Simulation summary

compound	symmetry	case	functional	result
strontium silver lithium germanide SrAgLiGe2	#119	-	HSE06	lowest optical phonon at the zone centre (negative if imaginary) 81.80 cm⁻¹
C40 MoSi2	-	-	r2SCAN	mean Bader basin volume (Mo) 14.2 Å³; mean Bader basin volume (Si) 12.8 Å³
cobalt palladium silicide Co2PdSi2	#127	-	HSE06	density of states within about 0.2 eV of the Fermi level 0.358 states/eV per atom
Sr5(BO3)3F	Pnma	-	r2SCAN with spin–orbit coupling	valence spin splitting 0.00 meV; valence spin splitting coefficient α 0.00 eV Å; conduction spin splitting 0.00 meV; conduction spin splitting coefficient α 0.00 eV Å
Ag2Zn7Al2	C2/m	-	r2SCAN	mean Bader basin volume (Ag) 19.0 Å³; mean Bader basin volume (Zn) 15.9 Å³; mean Bader basin volume (Al) 11.7 Å³
intermetallic Au5ZnSn	#123	-	r2SCAN	nearest neighbours (Au–Zn) 2.61 Å; nearest neighbours (Au–Au) 2.97 Å; nearest neighbours (Au–Sn) 2.99 Å
Fr2PS5	#2	-	r2SCAN+rVV10	calculated least direct gap 2.49 eV; calculated band gap with spin-orbit coupling 2.42 eV; calculated least direct gap with spin-orbit coupling 2.48 eV
indium tungsten oxide InWO4	#65	at 600 K	r2SCAN+U	frequency below which heat is carried (50%) 91 cm-1; frequency below which heat is carried (90%) 238 cm-1
VNi3Pd12	P4/mmm	-	r2SCAN	magnetic moment 0.27 μB per atom
LaZnPO	#129	at 600 K	r2SCAN	frequency below which heat is carried (50%) 69 cm-1; frequency below which heat is carried (90%) 343 cm-1
intermetallic Fe2Pt2PdNi2	#12	-	TM	magnetic moment 1.19 μB per atom
Ca2CuRh3O8	Cm	-	HSE06	sizes of the largest moments within atomic spheres (Cu) 0.66 μB; sizes of the largest moments within atomic spheres (Rh) 0.48 μB; sizes of the largest moments within atomic spheres (O) 0.12 μB
LaV2O6(IO3)	#57	Ni incorporated on the vanadium sublattice (Ni_V), site 4c at 0.47 0.25 0, in equilibrium with the phases into which the crystal would decompose	r2SCAN with HSE06 band edges	formation energy with Fermi level at valence band top (charge +3) -0.07 eV; formation energy with Fermi level at valence band top (charge +2) 0.00 eV; formation energy with Fermi level at valence band top (charge 0) 2.37 eV; formation energy with Fermi level at valence band top (charge -1) 4.24 eV; formation energy with Fermi level at valence band top (charge -2) 6.14 eV
Cu3Ga3S3Te2Se	P31m	-	rev-vdW-DF2	calculated band gap 0.00 eV
α-YSF	#129	electrons	HSE06 with spin–orbit coupling	highest power factor over relaxation time (300 K) 3.1 ×10¹⁰ W/(m K² s); highest power factor over relaxation time (600 K) 8.6 ×10¹⁰ W/(m K² s); highest power factor over relaxation time (900 K) 16 ×10¹⁰ W/(m K² s)
intermetallic HfRhCuSn	#216	-	HSE06	calculated least direct gap 1.42 eV; calculated band gap with spin-orbit coupling 0.00 eV